Simulation summary

According to SevenNet-0 (machine-learned potential), palladium nickel silicide (PdNi$_{3}$Si$_{4}$) (Amm2, no. 38) ((100)-plane biaxial strain: -2%) has an energy relative to the unstrained structure of 4.678 meV/atom and a mean in-plane stress σ$_{∥}$ (positive = tensile) of -3.269 GPa. According to r²SCAN, intermetallic SrLaPd$_{4}$In$_{2}$ (P$\bar{6}$m2, no. 187) has a plasma energy of 4.86 eV, an rms electron group velocity at E$_{F}$ of 6.68 ×10⁵ m/s, an electrical resistivity times electron MFP of 14.6 ×10⁻¹⁶ Ω m², a lowest Drude plasma frequency of 3.33 eV, a highest plasma frequency ω$_{p}$ in any direction of 5.46 eV and a resistivity × MFP along the best axis of 11.6 ×10⁻¹⁶ Ω m². According to PBEsol+D3, magnesium germanium diarsenide (P$\bar{4}$m2, no. 115) has a density of states N(E) averaged over approximately E$_{F}$ ± 0.2 eV of 0.153 states/eV per atom and a ⟨v$_{F}$⟩ of 2.866 10⁵ m/s. According to r²SCAN, a neutral yttrium-site vacancy ($\mathrm{V_{Y}}$) in AlGeO$_{5}$Y (Pbam, no. 55) (Y-rich regime) has a formation enthalpy of 14.73 eV. At the r2SCAN+SOC level, La2Pt8P (Cm) shows a density of states N(E) averaged over approximately E$_{F}$ ± 0.4 eV of 0.437 states/eV per atom. At the r²SCAN level, Lu3TaO7 (P-1) shows a modulus of rigidity (G) of 89.3 GPa, a Young's modulus of 229 GPa, a Poisson ratio of 0.28, a density of 9.72 g/cm^3, a hydrostatic bulk modulus of 170 GPa and a universal elastic anisotropy index of 0.36. At the r²SCAN level, zinc tantalum nitride (Zn$_{2}$TaN$_{3}$) (Cmc2$_{1}$, no. 36) shows a mean energy of the longitudinal polar phonons of 72 meV. At the r²SCAN level, lithium cadmium indium sulfide (LiCd$_{2}$InS$_{4}$) (Cm, no. 8) shows a ΔH$_{f}$ of -0.95 eV atom⁻¹. At the r2SCAN+rVV10 level, barium indium chromium telluride (Ba$_{2}$InCrTe$_{5}$) (Cmc2$_{1}$, no. 36) shows a ΔH$_{f}$ of -1.14 eV atom⁻¹. According to r²SCAN, intermetallic V$_{4}$Mn$_{3}$Ir (Pmmm, no. 47) has an imaginary part of the interband dielectric function at 0.5 eV of 68, an imaginary part of the interband dielectric function at 0.75 eV of 41, an imaginary part of the interband dielectric function at 1 eV of 31, an imaginary part of the interband dielectric function at 1.25 eV of 25, an imaginary part of the interband dielectric function at 1.5 eV of 24 and an imaginary part of the interband dielectric function at 2 eV of 21. At the r²SCAN level, intermetallic Hf$_{2}$NiAu$_{3}$Al$_{2}$ (P3m1, no. 156) shows an imaginary part of the interband dielectric function at 3 eV of 17 and an imaginary part of the interband dielectric function at 5 eV of 10. According to r²SCAN, intermetallic Sc$_{6}$Fe$_{2}$Ir (Immm, no. 71) has a Sc 3d contribution to N(E$_{F}$) in states per eV per Sc atom of 0.80, a Fe 3d contribution to N(E$_{F}$) in states per eV per Fe atom of 0.63 and an Ir 5d contribution to N(E$_{F}$) in states per eV per Ir atom of 0.13. At the r²SCAN level, intermetallic CrIrAl$_{5}$ (P4/mmm, no. 123) shows an average Bader charge of Cr of 0.23 e, an average Bader charge of Ir of -4.88 e and an average Bader charge of Al of 0.93 e. At the r²SCAN level, GaN$_{2}$PTi$_{4}$ (P$\bar{6}$m2, no. 187) shows a Re(ε) at 633 nm of 5.5 and an absorptive part ε$_{2}$ of the complex permittivity for 633 nm light of 23. At the PBEsol level, InAl3P3Sb (R3m) shows a shear sound speed (polycrystalline) of 3.189 km/s and a Θ$_{D}$ (elastic) of 368.4 K. At the HSE06 level, cesium sodium zinc sulfide (CsNaZnS$_{2}$) (C2/c, no. 15) shows a ΔH$_{f}$ of -1.13 eV atom⁻¹.